{"formula": "GaAgSeS", "sg": "I2_12_12_1", "xc": "DFT (r2SCAN)", "ρ(300 K) [g/cm^3]": 5.15, "static-lattice bulk modulus [GPa]": 61, "B(0 K) [GPa]": 60, "B(300 K) [GPa]": 59, "Cp at 300 K [J/(mol K)]": 93.6, "mass-specific heat capacity at 300 K [J/(g K)]": 0.324}
{"formula": "TiMnCoGa", "sg": "F-43m", "case": "-1.6% biaxial strain in the (001) plane", "xc": "PBEsol+DMFT", "electronic specific heat coefficient C_el/T [mJ/(mol K²)]": 43.68}
{"formula": "co-substituted Cu10Sn3 (Zn on 4/20 Cu sites, Ga on 1/6 Sn sites)", "xc": "DFT (r2SCAN)", "ΔV/V on formation from the elements [%]": -7.72, "enthalpy of formation from the elements [eV/atom]": 0.000173, "ΔE vs. competing phases [eV/atom]": 0.068}
{"formula": "Nb3Al4", "sg": "I4/mmm", "xc": "PBEsol+DMFT", "electronic specific heat coefficient C_el/T [mJ/(mol K²)]": 12.201}